Simulation summary

| Crystal | Space group | Functional | Result |
|---|---|---|---|
| La₄PTe₃ | #221 | PET-OMAD-S (machine-learned potential) | cell volume (8 atoms) 249.2 Å³ |
| Cu₂Ge₂WSe₄S₄ | #111 | r²SCAN | cell volume 320.8 Å³; number of formula units Z 1 |